First-principles data

Crystal & Symmetry & Theory & Result \\
\hline
Fe3PtPdNi & Pm & PET-OMat-S (machine-learned potential) & unit-cell volume (Z = 1) 78.01 Å³; volume per atom 13.00 Å³ \\
GaAlN₂ & No. 156 & PBEsol+D3(BJ) & unit cell volume (4 atoms) 44.12 Å³; volume per atom 11.03 Å³ \\
LiCuZnSiS₄ & No. 113 & r2SCAN & cell volume V (16 atoms) 297.9 Å³ \\
CIN & P4/nmm & PET-MAD-S 1.6+D3(BJ) (machine-learned potential) & volume of the conventional unit cell 160.6 Å³; number of formula units Z 2; volume per atom 26.76 Å³ \\
Ba₂MgMoO₆ & No. 225 & PET-MAD-S 1.6+D3(BJ) (machine-learned potential) & conventional cell volume (40 atoms) 524.3 Å³; volume per atom 13.11 Å³ \\
Pb₅SSe₂Te₂ & No. 107 & PBEsol & cell volume 602.6 Å³; number of formula units Z 2 \\
Cu₂In₄BiSbTe₄ & No. 21 & PBEsol & unit cell volume 762.0 Å³; number of formula units Z 2 \\
cubic perovskite strontium titanium oxide & - & PET-OMAD-S (machine-learned potential) & unit cell volume 58.85 Å³; number of formula units Z 1 \\
NaRaH3 & Pm-3m & r2SCAN & volume of the unit cell (Z = 1) 81.60 Å³ \\
Mg₂SbI & No. 164 & r²SCAN+rVV10 & unit-cell volume (Z = 2) 237.7 Å³; volume per atom 29.71 Å³ \\
Be35MoO36 & P3m1 & r2SCAN & volume of the conventional unit cell 509.8 Å³; number of formula units Z 1 \\
TiIrPd₂Si₄ & No. 6 & PW91 & cell volume V 118.3 Å³; number of formula units Z 1 \\